{"formula": "(NH4)2NaAlF6", "sg": "Fm-3m", "xc": "r2SCAN", "total magnetic moment per atom [μB/atom]": 0.00}
{"formula": "KLa2CuS6", "sg": "C2/c", "xc": "r2SCAN", "total magnetic moment per atom [μB/atom]": 0.00}
{"formula": "Ti3B2O", "sg": "Cmmm", "xc": "PBE", "total magnetic moment per atom [μB/atom]": 0.00}
{"formula": "Y3Ir2Ge3", "sg": "Cmcm", "xc": "r2SCAN", "total magnetic moment per atom [μB/atom]": 0.00}
{"formula": "V2SBr4", "sg": "C2/c", "xc": "r2SCAN+U+rVV10", "total magnetic moment per atom [μB/atom]": 0.00}
{"formula": "Nb4BCS2", "sg": "P-3m1", "xc": "r2SCAN", "total magnetic moment per atom [μB/atom]": 0.00}
{"formula": "SrBi2S4", "sg": "Pnma", "xc": "r2SCAN+rVV10", "total magnetic moment per atom [μB/atom]": 0.00}
{"formula": "NiTa2Se3S2", "sg": "Cmcm", "xc": "r2SCAN+rVV10", "total magnetic moment per atom [μB/atom]": 0.00}